First-principles data

AgCu2AsTe4 (space group I-42m) was studied in r2SCAN+rVV10, where its reflectance at a wavelength of 450 nm equals 36 %, its reflectance at a wavelength of 550 nm equals 41 %, its reflectance at a wavelength of 633 nm equals 41 % and its reflectance at a wavelength of 650 nm equals 40 %.
orthorhombic Sn3Ag2Ca2 (space group Cmcm, #63) was studied in DFT (r2SCAN), where its reflectance at a wavelength of 450 nm equals 51 %, its reflectance at a wavelength of 550 nm equals 50 %, its reflectance at a wavelength of 633 nm equals 47 % and its reflectance at a wavelength of 650 nm equals 46 %.